First-principles data

## ordered TlMg6Cd2In0.5Al0.5Se9 (No. 6)
DFT-r2SCAN results
energy relative to competing phases: 47 meV per atom
energy of cohesion: 3.26 eV/atom

## Hf2CBi (No. 194)
DFT-r2SCAN results
remark: with spin-orbit coupling
energy relative to competing phases: 33 meV per atom

## ZrSi2N4 (No. 148)
DFT-r2SCAN results
energy relative to competing phases: 84 meV per atom

## CdAu5Si (No. 123)
DFT-r2SCAN results
energy relative to competing phases: 7 meV per atom
DOS at EF: 0.30 per eV per atom

## IrNiSr2O6 (No. 12)
r²SCAN+U results
energy relative to competing phases: -37 meV per atom

## Al2FeTa (No. 1)
DFT-r2SCAN results
energy relative to competing phases: 40 meV per atom

## HgNbHf2B4 (No. 166)
DFT-r2SCAN results
energy relative to competing phases: 76 meV per atom

## Sn4HgSe4 (No. 12)
r²SCAN+rVV10 results
remark: with spin-orbit coupling
energy relative to competing phases: 53 meV per atom

## MoAl2Se4 (No. 1)
r²SCAN+rVV10 results
energy relative to competing phases: 57 meV per atom

## Co5Mn7Po2 (No. 38)
DFT-r2SCAN results
energy relative to competing phases: 94 meV per atom
DOS at EF: 0.37 per eV per atom

## La3RuIr2In3 (P-62m)
DFT-r2SCAN results
energy relative to competing phases: 23 meV per atom
DOS at EF: 0.81 per eV per atom

## ScMgNi5 (P1)
DFT-r2SCAN results
energy relative to competing phases: 25 meV per atom
energy of cohesion: 4.44 eV/atom
DOS at EF: 0.74 per eV per atom

## Sn3Ga8Te17 (No. 75)
r²SCAN+rVV10 results
energy relative to competing phases: 31 meV per atom

## BiIn2P (No. 122)
r²SCAN+rVV10 results
remark: with spin-orbit coupling
energy relative to competing phases: 45 meV per atom

## ScBiO4 (No. 13)
r²SCAN+rVV10 results
energy relative to competing phases: 89 meV per atom